Within DFT-PBEsol, Ir$_{3}$Mn (Pm$\bar{3}$m) (remark: other calculations of this phase find no net moment) is found to have a total magnetic moment of 1.90 μB per formula unit.

MoFe$_{2}$O$_{6}$ (P4$_{2}$/mnm) was studied in DFT-r2SCAN, where its total magnetic moment equals 0.00 μB per formula unit.